Calculated properties

Within PET-OMAD-S (machine-learned potential), Ge₃Si₈Sn in P3m1 is found to have a cell volume V (Z = 1) of 260.1 Å³. Within PET-MAD-S 1.6+D3(BJ) (machine-learned potential), SrYAgSe3 in Cmcm is found to have a cell volume V (24 atoms) of 605.9 Å³. Within DFT-PBE, Bi₂Co₃S₂ in C2/m is found to have a cell volume V (Z = 4) of 516.2 Å³. La₃Sn in Pm-3m was studied in DFT (LDA), where its cell volume V (Z = 1) equals 121.1 Å³. Within SevenNet-0 (machine-learned potential), AgAl₄Cu₃Mg₄ in P2/m is found to have a cell volume V (12 atoms) of 199.2 Å³ and a volume per atom of 16.60 Å³. Within r2SCAN+rVV10, Si2O3 in R32 is found to have a cell volume V (hexagonal axes, 15 atoms) of 225.4 Å³. wurtzite CGe in P6₃mc was studied in PET-OMat-S (machine-learned potential), where its cell volume V (4 atoms) equals 48.84 Å³. Within MACE-MPA-0 (machine-learned potential), CN₂NbTa₅ in P1 is found to have a cell volume V (Z = 1) of 123.9 Å³.